1. Cu6InO8 (Fm-3m): PBEsol+DMFT electronic heat capacity coefficient 132.53 mJ/(mol K²)
2. Ca3Au3Sn2 (#63): DFT (r2SCAN) energy above hull (E_hull) 91 meV/atom, cohesive energy (E_coh) 3.61 eV atom⁻¹, Fermi-level density of states 0.55 per eV per atom, bare electronic specific heat coefficient γ 10.32 mJ/(mol K²), density 7.93 g/cm³, formation energy with SOC -0.742 eV atom⁻¹
3. LaPtAl (Pnma): DFT (r2SCAN) phonon entropy at 50 K 18.3 J/(mol K), phonon entropy at 100 K 48.0 J/(mol K), phonon entropy at 200 K 90.3 J/(mol K), phonon entropy at 298 K 118.2 J/(mol K), phonon entropy at 600 K 169.2 J/(mol K), phonon entropy at 1000 K 207.0 J/(mol K)
4. Ni4Cu3In (#51): DFT (r2SCAN) energy above hull (E_hull) 83 meV/atom, cohesive energy (E_coh) 4.06 eV atom⁻¹, Fermi-level density of states 0.59 per eV per atom, bare electronic specific heat coefficient γ 11.20 mJ/(mol K²), density 9.40 g/cm³
5. TiMo (#65): DFT (r2SCAN) energy above hull (E_hull) 72 meV/atom, cohesive energy (E_coh) 5.20 eV atom⁻¹, Fermi-level density of states 1.13 per eV per atom, bare electronic specific heat coefficient γ 5.34 mJ/(mol K²), density 7.43 g/cm³
6. Ti3Sn (#223): DFT (r2SCAN) lowest q = 0 optical phonon frequency ν_opt (minus sign if imaginary) 95.09 cm^-1, direction-averaged CLTE at room temperature 9.312 ×10⁻⁶ K⁻¹, average Grüneisen parameter at room temperature 1.500, CP(T = 300 K) 99.12 J/(mol K), S(298.15 K) 129.92 J/(mol K)
7. Sc2ZrPd4Ge4 (#71): DFT (r2SCAN) energy above hull (E_hull) 24 meV/atom, cohesive energy (E_coh) 4.99 eV atom⁻¹, Fermi-level density of states 0.60 per eV per atom, bare electronic specific heat coefficient γ 15.5 mJ/(mol K²), density 7.97 g/cm³
8. Mo2Cr (P-3m1): DFT (r2SCAN) energy above hull (E_hull) 106 meV/atom, cohesive energy (E_coh) 4.81 eV atom⁻¹, Fermi-level density of states 0.32 per eV per atom, bare electronic specific heat coefficient γ 2.28 mJ/(mol K²), density 9.13 g/cm³
9. ZrTaSi (#139): r2SCAN, harmonic ω_upper/ω_lower of the lowest phonon gap (r2SCAN, 1 if none) 1.32, r2SCAN-calculated energy of zero-point motion 39.6 meV/atom, vibrational contribution to the entropy at 298 K using the r²SCAN functional 84.3 J/(mol K)
10. Zr2Pd9Ag (P4/mmm): DFT (r2SCAN) energy above hull (E_hull) 1 meV/atom, cohesive energy (E_coh) 4.87 eV atom⁻¹, Fermi-level density of states 0.36 per eV per atom, bare electronic specific heat coefficient γ 10.2 mJ/(mol K²), density 10.89 g/cm³
11. amorphous 58.8TiO2–17.6Al2O3–23.5HfO2 (mol%): r2SCAN+rVV10 (remark: a learned potential made the glass) vibrational entropy at room temperature 1.97 k_B per atom, zero-point energy 78.0 meV/atom
12. D022 vanadium trialuminide (VAl3): PBEsol+DMFT electronic heat capacity coefficient 3.096 mJ/(mol K²)
13. Ni8Sb2P (C2/m): PBEsol+DMFT electronic heat capacity coefficient 15.54 mJ/(mol K²)
14. Lu2PdAg (#123), +1% strain applied along the [110] axis: PBEsol+DMFT electronic heat capacity coefficient 6.064 mJ/(mol K²)
15. Ca3Ni2Ge7 (#65): DFT (r2SCAN) energy above hull (E_hull) 71 meV/atom, cohesive energy (E_coh) 4.01 eV atom⁻¹, Fermi-level density of states 0.45 per eV per atom, bare electronic specific heat coefficient γ 12.8 mJ/(mol K²), density 5.48 g/cm³
16. BaRh2Sn (#166), -1.5% strain applied along the [0001] axis: PBEsol+DMFT electronic heat capacity coefficient 7.988 mJ/(mol K²)